Computed values

Q: What does HSE12s give for orthorhombic Ge<sub>3</sub>N in Cmmm?
A: The theoretical band gap is 0.0 eV.